When GaAl<sub>2</sub>Sb<sub>3</sub> (P3m1) is calculated with DFT (PBEsol), the volume of the unit cell is 174.5 Å³ and the number of atoms in the cell is 6.
When YBrCl<sub>2</sub> (P1) is calculated with rVV10 (remark: doubtful: it relaxed to a cell whose proportions differ from the given one's by over 8%), the volume of the unit cell is 252.6 Å³ and the number of formula units Z is 2.
We ran PET-OMat-S (machine-learned potential) on Au4Cu (I4/mmm) and found that its volume of the unit cell (10 atoms) is 167.2 Å³.
We ran r2SCAN meta-GGA on V2Nb2CN (P3m1) and found that its volume of the unit cell (Z = 1) is 73.88 Å³.
We ran DFT-LDA on chalcopyrite copper aluminium diselenide (I-42d) and found that its volume of the unit cell is 332.9 Å³ and its number of formula units Z is 4.
When InSbS<sub>2</sub> (R3m) is calculated with rVV10, the volume of the unit cell (hexagonal axes, 12 atoms) is 319.0 Å³ and the volume per atom is 26.58 Å³.
We ran MACE-MPA-0 (machine-learned potential) on GaAlBi<sub>2</sub> (Ama2) and found that its volume of the unit cell is 1050 Å³, its number of atoms in the cell is 32 and its volume per atom is 32.82 Å³.
When Ca<sub>2</sub>Pd<sub>4</sub>Ga<sub>3</sub>Ge (P-4m2) is calculated with r2SCAN meta-GGA, the volume of the unit cell is 187.8 Å³ and the number of atoms in the cell is 10.
We ran r2SCAN+rVV10 on ReNi<sub>2</sub> (Cmcm) and found that its volume of the unit cell is 139.9 Å³, its number of formula units Z is 4 and its volume per atom is 11.66 Å³.
When Cs<sub>5</sub>F<sub>4</sub>Cl (C2/m) is calculated with DFT-LDA, the volume of the unit cell (Z = 2) is 520.0 Å³ and the volume per atom is 26.00 Å³.
We ran r2SCAN+rVV10 on cubic perovskite barium ruthenate and found that its volume of the unit cell is 64.05 Å³ and its number of formula units Z is 1.
We ran r2SCAN meta-GGA on FeSiP6 (C2/m) and found that its volume of the unit cell (Z = 4) is 491.8 Å³.
When CrTi<sub>2</sub>O<sub>6</sub> (P4<sub>2</sub>/mnm) is calculated with r2SCAN meta-GGA, the volume of the unit cell is 181.3 Å³, the number of formula units Z is 2 and the volume per atom is 10.07 Å³.
When alpha-germanium is calculated with MACE-MPA-0 (machine-learned potential), the volume of the unit cell (8 atoms) is 187.1 Å³.
When Nb (Fm-3m) is calculated with GFN1-xTB (tight binding), the volume of the unit cell is 76.55 Å³ and the number of atoms in the cell is 4.
When In<sub>4</sub>Al<sub>3</sub>GaS<sub>12</sub> (R3) is calculated with SevenNet-l3i5 (machine-learned potential), the volume of the unit cell (hexagonal axes) is 1216 Å³ and the number of formula units Z is 3.
We ran PET-OMAD-S (machine-learned potential) on Li<sub>3</sub>Ba<sub>2</sub>TaN<sub>4</sub> (C2/c) and found that its volume of the unit cell (Z = 4) is 603.2 Å³ and its volume per atom is 15.08 Å³.
We ran r2SCAN meta-GGA on In<sub>3</sub>AlSb<sub>3</sub>As (Pmm2) and found that its volume of the unit cell is 254.6 Å³ and its number of formula units Z is 1.
We ran r2SCAN meta-GGA on TiTaCr<sub>2</sub>C<sub>4</sub> (R-3m) (remark: doubtful: a missing or small moment may come from starting with too little spin, or none) and found that its volume of the unit cell (hexagonal axes, 24 atoms) is 228.4 Å³.
We ran PET-OMat-S (machine-learned potential) on SnGeTe<sub>2</sub> (P4/mmm) and found that its volume of the unit cell is 120.2 Å³ and its number of atoms in the cell is 4.
We ran DFT (PBEsol) on ZrSiC<sub>2</sub> (P3m1) and found that its volume of the unit cell (Z = 3) is 157.8 Å³.
When Zr<sub>2</sub>Pd<sub>8</sub>Si (Immm) is calculated with r2SCAN meta-GGA, the volume of the unit cell (Z = 2) is 352.0 Å³.
We ran r2SCAN meta-GGA on LaTiS<sub>3</sub> (Pnma) and found that its volume of the unit cell (20 atoms) is 407.2 Å³ and its volume per atom is 20.36 Å³.
We ran r2SCAN meta-GGA on K<sub>3</sub>RbGe<sub>2</sub>As<sub>4</sub> (Cm) and found that its volume of the unit cell is 633.2 Å³ and its number of atoms in the cell is 20.